First-principles data

AgYSrTe₃ (space group Cmcm, No. 63) by r2SCAN+rVV10 → electron effective mass mn* (density of states) 0.77 m_0, NC (300 K) 1.7e+19 cm⁻³, energy of the next conduction band above the lowest one 0.14 eV, mh* 0.58 m_0, valence band DOS mass 0.88 m_0, effective valence band density of states (300 K) 2.1e+19 cm⁻³
WNb₅ (space group Cmmm, No. 65) by the Boltzmann equation for a metal (on r2SCAN's electron-phonon coupling, with PBEsol's spin-orbit correction) → electron mean free path at 300 K 3.4 nm, phonon-limited electrical resistivity at 300 K 18.88 μΩ-cm, 300 K resistivity of 8-nm-wide square nanowires from r2SCAN, corrected for spin-orbit interaction where applicable 20.6 μΩ-cm, electron Drude lifetime τD at T = 300 K from r2SCAN, with spin–orbit correction if any 4.7 fs, maximum-to-minimum directional resistivity ratio from r2SCAN with any spin-orbit coupling correction 1.49, phonon-limited resistivity at 300 K along the most conductive direction (r2SCAN, with any spin-orbit correction) 15.15 μΩ-cm
K3UO4 (space group P2/c) by r2SCAN+U → formation energy relative to the convex hull 0.0 meV per atom, crystallographic density Dx 4.85 g/cm^3
Ni₂AcGe (space group R3̄m, No. 166) by r2SCAN meta-GGA → bulk modulus B 96 GPa